## UMnLiSe₄ (Imma, orthorhombic)
r2SCAN+rVV10 results
electrons per atom (filled shells, Mn 3d): 5.3
band centre from the Fermi level (filled shells, Mn 3d): -3.35 eV
electrons per atom (filled shells, U 6d): 2.5
electrons per atom (filled shells, U 5f): 2.9
band centre from the Fermi level (filled shells, U 5f): -1.01 eV
electrons per atom (filled shells, Se 4p): 4.6

## C₈H₁₉NO₈ (P-1, triclinic)
r2SCAN+rVV10 results
electrons per atom (filled shells, N 2p): 3.6
band centre from the valence band top (filled shells, N 2p): -6.38 eV

## Pd₂ScSb (I4/mmm, tetragonal)
DFT (r2SCAN) results
electrons per atom (filled shells, Sb 5p): 3.7
band centre from the Fermi level (filled shells, Sb 5p): -4.13 eV

## Bi₂PtS (R-3m, rhombohedral)
DFT (r2SCAN) results
electrons per atom (filled shells, Pt 5d): 9.1
band centre from the Fermi level (filled shells, Pt 5d): -3.35 eV
electrons per atom (filled shells, Bi 6s): 1.9
band centre from the Fermi level (filled shells, Bi 6s): -10.89 eV
electrons per atom (filled shells, Bi 6p): 2.7
band centre from the Fermi level (filled shells, Bi 6p): -3.71 eV

## InPdNaF₆ (P-31c, trigonal)
DFT (r2SCAN) results
electrons per atom (filled shells, F 2p): 5.6
band centre from the valence band top (filled shells, F 2p): -3.35 eV

## K2AgCu2Cl6 (C2/m)
r2SCAN+U+rVV10 results
electrons per atom (filled shells, Cl 3p): 5.6
band centre from the Fermi level (filled shells, Cl 3p): -2.89 eV

## RhNi₅Mg₆ (Cmmm, orthorhombic)
DFT (r2SCAN) results
electrons per atom (filled shells, Ni 3d): 9.1
band centre from the Fermi level (filled shells, Ni 3d): -1.63 eV
electrons per atom (filled shells, Rh 4d): 9.0
band centre from the Fermi level (filled shells, Rh 4d): -2.32 eV

## CoFeSrGe₂ (I-4m2, tetragonal)
DFT (r2SCAN) results
electrons per atom (filled shells, Fe 3d): 6.8
band centre from the Fermi level (filled shells, Fe 3d): -2.52 eV
electrons per atom (filled shells, Co 3d): 7.9
band centre from the Fermi level (filled shells, Co 3d): -2.01 eV
electrons per atom (filled shells, Ge 4s): 1.6
band centre from the Fermi level (filled shells, Ge 4s): -8.82 eV

## C₁₅H₅NO₉Ru₃S (P-1, triclinic)
r2SCAN+rVV10 results
electrons per atom (filled shells, N 2p): 3.9
band centre from the valence band top (filled shells, N 2p): -3.87 eV
electrons per atom (filled shells, H 1s): 0.7
band centre from the valence band top (filled shells, H 1s): -5.58 eV
electrons per atom (filled shells, Ru 4d): 6.9
band centre from the valence band top (filled shells, Ru 4d): -3.15 eV

## Ba2Pd3Sn5 (Ibam)
DFT (r2SCAN) results
electrons per atom (filled shells, Ba 5p): 6.0
band centre from the Fermi level (filled shells, Ba 5p): -13.59 eV
electrons per atom (filled shells, Pd 4d): 9.4
band centre from the Fermi level (filled shells, Pd 4d): -3.15 eV
electrons per atom (filled shells, Sn 5s): 1.5
band centre from the Fermi level (filled shells, Sn 5s): -7.26 eV

## CePbLi₂Br₈ (P-1, triclinic)
r2SCAN+rVV10 results
electrons per atom (filled shells, Br 4p): 5.4
band centre from the valence band top (filled shells, Br 4p): -1.61 eV

## NaAcTiO4 (P4/nmm)
DFT (r2SCAN) results
electrons per atom (filled shells, Ac 6d): 1.1
band centre from the valence band top (filled shells, Ac 6d): -2.01 eV
electrons per atom (filled shells, Ac 5f): 0.4
band centre from the valence band top (filled shells, Ac 5f): -1.56 eV
electrons per atom (filled shells, Ti 3d): 2.0
band centre from the valence band top (filled shells, Ti 3d): -2.97 eV

## C₄₀H₂₈N₂NiO₆ (P-1, triclinic)
r2SCAN+rVV10 results
electrons per atom (filled shells, N 2p): 3.2
band centre from the valence band top (filled shells, N 2p): -5.05 eV
electrons per atom (filled shells, H 1s): 0.7
band centre from the valence band top (filled shells, H 1s): -6.69 eV
electrons per atom (filled shells, Ni 3d): 8.2
band centre from the valence band top (filled shells, Ni 3d): -1.74 eV

## Rb2Ag2PdCl6 (C2/m)
r2SCAN+rVV10 results
electrons per atom (filled shells, Rb 4p): 6.0
band centre from the valence band top (filled shells, Rb 4p): -9.41 eV
electrons per atom (filled shells, Ag 4d): 9.9
band centre from the valence band top (filled shells, Ag 4d): -2.05 eV
electrons per atom (filled shells, Pd 4d): 8.8
band centre from the valence band top (filled shells, Pd 4d): -2.00 eV

## YSr (P4/nmm, tetragonal)
DFT (r2SCAN) results
electrons per atom (filled shells, Y 4d): 2.1

## ZrZnGa6 (Cmmm)
DFT (r2SCAN) results
electrons per atom (filled shells, Zr 4d): 3.3
band centre from the Fermi level (filled shells, Zr 4d): -2.30 eV
electrons per atom (filled shells, Zn 3d): 9.9
band centre from the Fermi level (filled shells, Zn 3d): -7.70 eV
electrons per atom (filled shells, Ga 4s): 1.2
band centre from the Fermi level (filled shells, Ga 4s): -5.99 eV